DFT results

We ran r2SCAN+rVV10 with HSE06 band edges on Br on At's site in K8At5Br3 (space group R-3m) (site 3b at 0 0 0.5, in the growth that favours it most) and found that its defect formation energy of the 0 charge state for EF at the valence band edge is -0.09 eV.

We ran r2SCAN+rVV10 on triclinic Sb2 Se7 V1 (space group No. 2) and found that its maximum local magnetic moment is 1.31 Bohr magnetons, its magnetization is 0.00 T and its energy of the lowest non-ferromagnetic order relative to the ferromagnetic state is -59 meV per magnetic atom.